{"compound": "hexagonal ErPt2Sn", "space_group": "#194", "method": "r²SCAN", "hyperbolic bandwidth [eV]": 0.00, "mean interband ε″ (800–2500 nm)": 26}
{"compound": "monoclinic CoAl2Br8", "space_group": "#12", "method": "r2SCAN+U+rVV10", "E_above_hull [meV atom⁻¹]": 8, "theoretical density [g/cm^3]": 3.80}
{"compound": "orthorhombic Fe2AlVO6", "space_group": "#33", "method": "r2SCAN+U", "V/N [Å^3/atom]": 10.3}
{"compound": "Re3PtS4Te4", "space_group": "R3m", "method": "MACE-MPA-0 (machine-learned potential)", "remark": "without LO-TO splitting", "ω_max(Γ) [cm⁻¹]": 398}